DFT results

Formula & Space group & System & Theory & Remark & Result \\
\hline
CaMn4O8 & C2/m & - & r²SCAN+U & - & K0 86 GPa \\
SrIn2 & P63/mmc & - & r²SCAN+rVV10 & - & elongation of the Wulff shape 1; flatness of the minimum-surface-energy crystal shape 1.16; weighted surface energy of the Wulff shape 0.874 J/m^2; nanoparticle formation energy (size 5 nm) -0.423 eV atom⁻¹; equilibrium crystal shape (ECS) sphericity Ψ 0.94 \\
tetragonal Zr₃Te(110)/cubic SrF₂(110) stack & - & - & r²SCAN+rVV10 with HSE06 band edges & this method failed a lab check: a barrier's change between two metals on one substrate & n-type barrier height 1.95 eV; p-type barrier height 7.12 eV \\
RbIn4Br5 & I4/m & - & r²SCAN+rVV10 & has imaginary modes & most negative vibrational frequency of the lattice -44 cm^-1; frequency of the highest phonon mode 133 cm^-1; highest long-wavelength LO phonon frequency ωLO 133 cm^-1 \\
HgP₂ & P3̄m1 & - & r²SCAN+rVV10 & - & E_above_hull 43 meV per atom; atomization energy per atom 2.57 eV atom⁻¹; ρ 6.36 g/cm^3; formation energy per atom including spin-orbit coupling 0.060 eV atom⁻¹ \\
In₂AlN₃ & Cmc2₁ & T/K = 600 & DFT (r2SCAN) & - & frequency at 50% cumulative lattice thermal conductivity for 100 nm grains 93 cm^-1; frequency at 90% cumulative lattice thermal conductivity for 100 nm grains 169 cm^-1 \\
C₁₄H₁₃N₃O₆ & P2₁ & - & r²SCAN+rVV10 & - & energy separation between the two highest valence bands 0.17 eV \\
CoIrNi4Cu2 & I4/mmm & - & DFT (PBEsol) & - & magnetization M 0.50 μB per atom \\
CaMnHf₂Se₆ & I4₁/amd & - & DFT (r2SCAN) & - & maximum local magnetic moment 4.30 Bohr magnetons; Js 0.00 T; lowest energy among non-FM spin configurations, referenced to FM -4 meV per magnetic atom \\
BaIn2ZrF8 & P2/m & - & hybrid DFT (HSE06) & - & calculated smallest valence-to-conduction band separation at the same k-point 3.17 eV; calculated band gap including spin-orbit coupling 3.06 eV \\
HfTa₅ & Cmmm & - & DFT (r2SCAN) & - & optical absorption per unit volume of a small spherical particle in water between 400 and 700 nm 21 μm²/μm³; optical absorption per unit volume of a small spherical particle in water between 700 and 1350 nm 3.2 μm²/μm³ \\
Hf₅SnSe₁₂ & F222 & - & hybrid DFT (HSE06) & - & V/N 26.4 Å³ per atom \\
FeNi₂ & Cmcm & - & DFT (r2SCAN) & - & R(450 nm) 64 %; R(550 nm) 65 %; R(633 nm) 62 %; R(650 nm) 62 % \\
BaScBi & I4/mmm & - & hybrid DFT (HSE06) & - & largest sphere-integrated Sc moment magnitude 0.50 Bohr magnetons \\
La₄Zn₃Al & R3̄m & - & DFT (r2SCAN) & - & D(EF) 1.06 per eV per atom \\
KAg₃Mn(CN)₆ & P312 & - & r²SCAN + SOC & - & magnetocrystalline anisotropy energy per unit volume -0.016 MJ/m³; magnetic anisotropy energy (MAE) -0.032 meV per magnetic atom \\
Mg2CdBN3 & P63/mmc & - & hybrid DFT (HSE06) & - & calculated bandgap 0.70 eV \\
Sm₃(BO₃)S₃ & P1̄ & - & DFT (r2SCAN) & - & mean atoms-in-molecules (AIM) charge on Sm 2.08 e; mean atoms-in-molecules (AIM) charge on B 2.40 e; mean atoms-in-molecules (AIM) charge on O -1.56 e; mean atoms-in-molecules (AIM) charge on S -1.31 e \\
CsGd2CuTeS3 & Cmcm & - & r²SCAN+rVV10 & - & effective mass of electrons 0.57 m₀ \\
CsMgAs & P4/nmm & (0 0 1)-oriented surface & HSE06, as a correction to r²SCAN+rVV10 & - & surface ionization energy (HSE06) 1.68 eV; HSE06 electron affinity of the most stable surface -0.06 eV \\
RuTe₂ & Pa3̄ & Ru vacancy, growth conditions most conducive to defect formation & r²SCAN with HSE06 band edges & further charges may be stable & formation energy at the VBM for charge state +2 0.17 eV; formation energy at the VBM for charge state +1 0.65 eV; formation energy at the VBM for charge state 0 1.35 eV; formation energy at the VBM for charge state -1 2.29 eV; formation energy at the VBM for charge state -2 3.26 eV \\
Mg₃NiO₄ & Pm3̄m & - & r²SCAN+U & - & effective mass of electrons 1.60 m₀ \\
amorphous Co₄₉Fe₂₃Ta₁₅Nb₁₃ & - & - & DFT (r2SCAN) & a learned potential made the glass; some cells are partly ordered; this method failed its lab check & lattice thermal conductivity at room temperature 0.64 W/m-K \\
Pt₆AuAl & P4/mmm & - & DFT (r2SCAN) & - & calculated bandgap 0.00 eV \\
C₂H₄O₂N₂ & P2₁/c & - & r²SCAN+rVV10 & - & mean atoms-in-molecules (AIM) charge on C 1.51 e; mean atoms-in-molecules (AIM) charge on H 0.34 e; mean atoms-in-molecules (AIM) charge on O -1.25 e; mean atoms-in-molecules (AIM) charge on N -0.94 e \\
Mn₅Pd₆Ga & Immm & - & DFT (r2SCAN) & - & D(EF) 0.36 per eV per atom \\
MgZnGa₅ & P4/mmm & - & DFT (r2SCAN) & - & D(EF) 0.36 per eV per atom \\
LiNbO3-type NiTiO₃ & - & - & r²SCAN+U & - & first-order pressure coefficient of the electronic gap -10.8 meV/GPa; calculated bandgap volume deformation potential αV 2.13 eV; calculated slope of the minimum direct gap vs. ln(V/V0) 1.93 eV; log-log slope of magnetic moment versus volume 0.09; bulk modulus (K) 198 GPa \\
KHfO₃ & C2/m & - & DFT (r2SCAN) & doubtful & directionally averaged hole effective mass (harmonic mean) 3.485 m₀ \\
C4H14Cl2N2S2Te & P-1 & - & r²SCAN+rVV10 & - & elastic constant C45 0.0 GPa; elastic constant C46 -0.2 GPa; elastic constant C56 0.7 GPa \\
pseudocubic Si₃P₄ & P4̄3m & (1 0 0)-oriented surface & DFT (r2SCAN) & - & surface energy per unit area 0.77 J/m^2 \\
TaW₃ & Immm & - & DFT (r2SCAN) & - & ε1 at 633 nm -2.4; imaginary relative permittivity (2nk) at 633 nm 24 \\